Calculated properties

Task: estimate the r2SCAN result for NiCo2Fe8 (C2/m, #12).
Answer: single-crystal elastic constant C11 272 GPa, single-crystal elastic constant C12 158 GPa, single-crystal elastic constant C13 131 GPa, single-crystal elastic constant C22 257 GPa, single-crystal elastic constant C23 158 GPa and single-crystal elastic constant C33 278 GPa

Q: What does PBEsol give for LiAg4F5 (I4/m)?
A: The cell volume per atom is 12.4 Å³ per atom.

Task: estimate the r2SCAN result for PtPd4Ni (P2/m, #10).
Answer: local magnetic moment on Ni 1.22 Bohr magnetons and local magnetic moment on Pt 0.36 Bohr magnetons

Q: What does r²SCAN with HSE06 band edges give for a tantalum dopant on a hafnium site (Ta_Hf) in cubic Hf3N4 (remark: further charges may be stable)?
A: The (0/1+) thermodynamic transition level above the valence band edge is 1.94 eV and the (0/1+) thermodynamic transition level below the conduction band edge is 0.00 eV.

Task: estimate the PBEsol result for a neutral missing gold atom (v_Au) in AuNi2Sc (P4/mmm, #123) (32-atom cell, from the pure elements) (remark: doubtful).
Answer: formation energy 2.17 eV

Task: estimate the r²SCAN+rVV10 result for Cs5CoO2Te (P4/mmm).
Answer: E_above_hull 0.0 meV atom⁻¹, E_coh 3.16 eV/atom, ρ 4.42 g/cc and ΔHf (incl. SOC) -1.259 eV/atom

Q: What does HSE06 give for interstitial hydrogen (H_i) in Al2CS (P-4m2, #115)?
A: The (0/1+) thermodynamic transition level above the valence band edge is 1.15 eV and the (0/1+) thermodynamic transition level below the conduction band edge is 0.04 eV.

Task: estimate the r2SCAN result for CsKCdF4 (I4mm).
Answer: in-plane (ab) hole effective mass 2.0 m₀

Q: What does r²SCAN+rVV10 with HSE06 band edges give for BaS(100) [Fm-3m] on an YNiBi(100) [F-43m] substrate?
A: The ΔEv (BaS relative to YNiBi) is -3.12 eV and the ΔEc (BaS relative to YNiBi) is -0.27 eV.

Q: What does r²SCAN+rVV10 give for Sn4OSe3 (Pmn21, #31)?
A: The Bader partial charge averaged over Sn sites is 0.98 e, the Bader partial charge averaged over O sites is -1.31 e and the Bader partial charge averaged over Se sites is -0.87 e.

Q: What does r²SCAN with HSE06 band edges give for a europium dopant on an yttrium site (Eu_Y) in α-YSF (P4/nmm, #129)?
A: The ZPL energy for hole capture by the -1 charge state is 1.53 eV, the dFC (hole capture, initial charge state -1) is 0.34 eV and the luminescence peak if a centre of charge -1 captures a hole radiatively is 1.20 eV.

Q: What does r²SCAN+rVV10 give for CmBr2Cl (Pm)?
A: The total magnetization is 0.00 μB per formula unit.

Task: estimate the r2SCAN result for Ta2NaKO6 (P4/mmm, #123).
Answer: Ta–O nearest-neighbor distance 1.98 Å, Na–O nearest-neighbor distance 2.79 Å and K–O nearest-neighbor distance 2.81 Å

Task: estimate the r2SCAN result for Y5N (R-3m, #166).
Answer: cell volume per atom 26.9 Å³ per atom

Task: estimate the r²SCAN+U result for Ni2Hg2OF6 (Fd-3m, #227) (at 600 K).
Answer: phononic part of the thermal conductivity 1.9 W/m·K, κL (isotopically pure) 1.9 W/m·K, phonon thermal conductivity κph in grains of size 100 nm 1.6 W/m·K, phononic thermal diffusivity 0.59 mm²/s, CV/V 3.15 MJ/(m³ K) and heat-capacity-weighted anharmonic linewidth (% of frequency) 7.2

Q: What does r²SCAN-L give for MoTa (Fd-3m, #227)?
A: The formation enthalpy is -0.08 eV/atom.

Q: What does HSE06 + SOC give for holes in Ga2CuAsSe2 (I-4m2, #119)?
A: The Seebeck coefficient α for a doping density of 1e+18/cm³ at 600 K is 593 μV/K, the Seebeck coefficient α for a doping density of 1e+19/cm³ at 600 K is 397 μV/K, the Seebeck coefficient α for a doping density of 1e+20/cm³ at 600 K is 218 μV/K and the Seebeck coefficient α for a doping density of 1e+21/cm³ at 600 K is 89 μV/K.

Q: What does r²SCAN+rVV10 give for NaCs5Cl6 (C2/m, #12)?
A: The formation enthalpy is -2.24 eV/atom.

Q: What does r2SCAN give for IrRuMgSi (F-43m, #216)?
A: The ε1 at 633 nm is 5.1 and the ε″(633 nm) is 6.6.

Q: What does r²SCAN+rVV10 with HSE06 band edges give for HfO2(110) [Pca21] on a PbS(110) [Fm-3m] substrate?
A: The ΔEv (HfO2 relative to PbS) is -2.94 eV and the ΔEc (HfO2 relative to PbS) is 2.66 eV.

Q: What does r2SCAN give for a neutral missing indium atom (v_In) in In5La3 (Cmcm, #63) (site 4c at 0 0.52 0.25, In-rich)?
A: The ΔEf without atomic relaxation is 1.40 eV.

Q: What does r²SCAN+U give for Y3VO6 (R-3)?
A: The thermal-conductivity-weighted median phonon mean free path Λ50 at room temperature (Boltzmann transport, r2SCAN with Hubbard U) is 24.3 nm and the proportion of heat-carrying phonon scattering due to four-phonon processes at room temperature in r2SCAN+U is 2.62 %.

Task: estimate the r²SCAN + SOC result for holes in SnMgCu2Te4 (I-42m, #121) (remark: The undoped crystal's own electrons and holes change the coefficient by 10 μV/K or more up to 10¹⁹ per cm³ at 600 K and up to 10²⁰ at 900 K, and the second set's often at heavier doping and lower temperature too. Those values, of which some even have their sign reversed, hang on the gap, and on giving electrons and holes the same relaxation time. r2SCAN usually makes a gap too narrow. HSE06 gives these bands a gap of 0.75 eV).
Answer: highest power factor normalised by the relaxation time at room temperature 5.2 ×10¹⁰ W/(m K² s), highest power factor normalised by the relaxation time at 600 K 18 ×10¹⁰ W/(m K² s) and highest power factor normalised by the relaxation time at 900 K 38 ×10¹⁰ W/(m K² s)

Q: What does vdW-DF-cx give for Sr2TeI2 (P-3m1, #164) (+2% biaxial strain in the (0001) plane)?
A: The elastic strain energy is 3.482 meV atom⁻¹ and the average in-plane normal stress (+ tensile, − compressive) is 0.656 GPa.

Q: What does r²SCAN+rVV10 give for BaCu2P2Se6 (P-1)?
A: The bulk modulus B is 29 GPa.

Task: estimate the r2SCAN result for Al4GaAu3Ca2 (P-4m2, #115).
Answer: color coordinate L* 84, redness (a*) 3, CIE b* 9 and C* value in CIELAB color space 10

Task: estimate the r2SCAN result for Zn8Pd4Mg (I4/mmm, #139).
Answer: bulk modulus B 110 GPa

Q: What does r2SCAN give for interfacial Ga_Si in the C49-TiSi2(021)/Si(110) contact (0.6×10¹⁴ per cm²) (remark: the contact is strongly strained; the reference site may not be converged; an idealized interface; this method failed its lab check)?
A: The interfacial segregation energy (Si bulk reference) is -0.96 eV and the interface segregation energy relative to bulk C49-TiSi2 is -0.25 eV.

Task: estimate the r²SCAN+U result for triclinic NiBiO3 (at 600 K).
Answer: phononic part of the thermal conductivity 1.8 W/m·K, κL (isotopically pure) 1.8 W/m·K, phonon thermal conductivity κph in grains of size 100 nm 1.5 W/m·K, phononic thermal diffusivity 0.54 mm²/s, CV/V 3.32 MJ/(m³ K) and heat-capacity-weighted anharmonic linewidth (% of frequency) 6.2

Task: estimate the r²SCAN with HSE06 band edges result for a native oxygen interstitial (O_i) in n = 2 Ruddlesden–Popper Ti2Sr3O7.
Answer: PL FWHM (300 K, hole capture, initial charge -2) 0.61 eV

Q: What does r2SCAN give for GaCa3Na3P4 (P63mc, #186)?
A: The Fröhlich polaron constant α of conduction electrons is 0.945, the stabilisation energy of the electron polaron is 34 meV, the m*_pol (electron) is 0.43 m₀, the αh is 1.17, the hole polaron binding energy is 42 meV and the m* (hole polaron) is 0.58 m₀.

Task: estimate the r2SCAN result for Ga2Co3Mn3 (R3m, #160).
Answer: total magnetic moment per atom 0.77 μB/atom